Calculated properties

Al3Au3Se5S (No. 8) by r²SCAN → unit-cell volume (Z = 2) 535.1 Å³, volume per atom 22.30 Å³
cubic inverse perovskite Ca3GeO by r²SCAN → volume of the conventional unit cell 104.8 Å³, number of formula units Z 1, volume per atom 20.97 Å³
Nb2Co3Sn2 (R3m) by r²SCAN → unit cell volume (hexagonal axes, Z = 3) 331.8 Å³
NiRhY (No. 74) by r2SCAN+rVV10 → unit-cell volume (Z = 4) 193.5 Å³, volume per atom 16.12 Å³
BaLiSH (No. 129) by LDA → cell volume V 156.4 Å³, number of formula units Z 2
In2MgPo4 (No. 121) by r2SCAN+rVV10 → unit-cell volume (14 atoms) 527.4 Å³
BiZrPa (No. 139) by GGA-PBEsol → unit cell volume 308.2 Å³, number of atoms in the cell 12, volume per atom 25.68 Å³
CaAu6Ge2 (P6/mmm) by r²SCAN → unit-cell volume 196.6 Å³, number of formula units Z 1, volume per atom 21.84 Å³
PdPt5Ge2Si (No. 38) by r²SCAN → unit-cell volume (18 atoms) 271.5 Å³
InB3P3As (No. 156) by SCAN+rVV10 → unit cell volume 123.3 Å³, number of formula units Z 1
Lu2CCl2 (R-3m) by optB88-vdW → conventional cell volume (hexagonal axes) 301.5 Å³, number of formula units Z 3, volume per atom 20.10 Å³
ZrNbCSi (P-3m1) by GGA-PBEsol → unit cell volume (Z = 2) 117.4 Å³
In4PAs3 (No. 38) by PET-OMAD-S (machine-learned potential) → unit cell volume 440.4 Å³, number of formula units Z 2
CdMgTe2 (Pmm2) by r2SCAN+rVV10 → cell volume V 407.8 Å³, number of formula units Z 3
Fe8Ba3Ge2As6 (No. 38) by r²SCAN → unit cell volume 855.0 Å³, number of atoms in the cell 38
AlMoVNb (No. 40) by SevenNet-0 (machine-learned potential) → volume of the unit cell 251.2 Å³, number of atoms in the cell 16, volume per atom 15.70 Å³
Zn2(PO4)(OH) (P-1) by r2SCAN+rVV10 → conventional cell volume 190.8 Å³, number of formula units Z 2, volume per atom 10.60 Å³
CuNiLa2 (No. 38) by r2SCAN+rVV10 → unit-cell volume (8 atoms) 188.6 Å³
BeLiP (No. 194) by MACE-MPA-0 (machine-learned potential) → conventional cell volume 68.26 Å³, number of atoms in the cell 6
Hf3SiNb2N6 (No. 164) by GGA-PBEsol → volume of the conventional unit cell (12 atoms) 126.9 Å³
Ta2N (No. 194) by HSE → unit-cell volume (Z = 2) 79.97 Å³
Bi3AuPt (No. 11) by HSE → unit cell volume (10 atoms) 259.2 Å³
CuS (No. 59) by GGA-PBE → volume of the conventional unit cell 74.60 Å³, number of atoms in the cell 4
ZrScAg3Te5 (No. 11) by r2SCAN+rVV10 → cell volume 1052 Å³, number of atoms in the cell 40
Sc4Y3N7 (No. 12) by GGA-PBEsol → unit cell volume (28 atoms) 350.9 Å³
BaO (No. 129) by LDA → unit cell volume 76.29 Å³, number of formula units Z 2, volume per atom 19.07 Å³
Ag3InO2 (No. 51) by GGA-PBE → unit-cell volume 239.9 Å³, number of atoms in the cell 12
Pt7MnSi2 (No. 139) by r²SCAN (remark: not the ground state) → volume of the conventional unit cell 305.9 Å³, number of formula units Z 2
Hf2CaSrN4 (No. 99) by vdW-DF2 → volume of the conventional unit cell 137.1 Å³, number of formula units Z 1
ZnBiAg2F8 (No. 10) by r²SCAN → unit cell volume 169.2 Å³, number of formula units Z 1, volume per atom 14.10 Å³
Au3GdO6 (No. 164) by r²SCAN → conventional cell volume (Z = 1) 144.3 Å³
ZnAgCoMoVSi (No. 2) by r²SCAN → unit cell volume 967.7 Å³, number of atoms in the cell 72